First-principles data

| Crystal | Symmetry | Functional | RPA mass density [g/cc] |
|---|---|---|---|
| ordered Ta0.6Nb0.4Ir3 | R-3m | derived from the RPA on the volume (on r2SCAN's orbitals) | 20.26 |